Computed values

* Nd3EuO4Cl4 (Pmm2): r²SCAN shifted to the HSE06 gap long-wavelength refractive index 1.93, high-frequency relative permittivity 3.74, n at 589 nm 1.98, double refraction at long wavelengths 0.079, optical anisotropy Δn (589 nm) 0.118, νd 16
* Y₅Bi₄S (I4/m, tetragonal): DFT-r2SCAN density of states within about 0.2 eV of the Fermi energy 0.236 states/eV per atom
* Co5Pt2 (C2/m): DFT-r2SCAN Co 3d partial density of states at the Fermi level per eV per Co atom 0.85, Pt 5d partial density of states at the Fermi level per eV per Pt atom 0.31
* Sr₃SSe₂ (Immm, orthorhombic): DFT-HSE06 calculated electronic band gap 3.17 eV
* AsOF (Cc, monoclinic): r²SCAN+rVV10 energy of the nonpolar reference structure relative to the polar phase 170 meV atom⁻¹
* C₈H₆Te₂ (P2₁/c, monoclinic), under 0.5 GPa: r²SCAN+D3(BJ) directionally averaged hole effective mass (harmonic mean) 1.098 mₑ
* Zr₂SeS₃ (C2/m, monoclinic), point defect Nb_Zr, 4i site at (0.25, 0, 0.12), under the growth conditions most favorable for the defect: r²SCAN+rVV10 with HSE06 band edges defect formation energy ΔHD,q (q = +1, EF = EV) -0.15 eV, defect formation energy ΔHD,q (q = 0, EF = EV) 0.77 eV, defect formation energy ΔHD,q (q = -1, EF = EV) 1.94 eV, defect formation energy ΔHD,q (q = -2, EF = EV) 3.31 eV
* NbMo3S7Se (Cm), neutral Mo vacancy (next to 5 S and 1 Se), 24-atom cell, from the pure elements: DFT-r2SCAN (remark: doubtful: it includes the strain energy of another functional's geometry) E_form 6.06 eV
* C₇H₇NO₆Sr (P1̄, triclinic): r²SCAN+rVV10 2p-projected electron count per C site in the occupied bands 2.5, DOS-weighted average of E − E_VBM over occupied C 2p states -4.80 eV, 2p-projected electron count per O site in the occupied bands 4.9, DOS-weighted average of E − E_VBM over occupied O 2p states -2.85 eV, 2p-projected electron count per N site in the occupied bands 3.7, DOS-weighted average of E − E_VBM over occupied N 2p states -3.26 eV
* La₂Co₃PtAs₄ (P4̄m2, tetragonal): DFT-r2SCAN (remark: metallic, and in good metals electrons carry most of the heat) Pugh's ratio B/G 1.92, longitudinal sound velocity vL 4.89 km/s, S-wave velocity VS 2.71 km/s, mean acoustic wave velocity 3.02 km/s, TD 347 K, minimum phonon thermal conductivity 0.85 W/(m K)
* CaNi₂Pd (R3̄m, rhombohedral): r²SCAN with spin–orbit coupling mL(Ni) with spins along the c direction 0.041 μ_B
* MnCo₅ (P6̄2m, hexagonal): MEAM (force field) lowest optical-branch frequency at the BZ center (negative for an imaginary mode) 148.5 cm⁻¹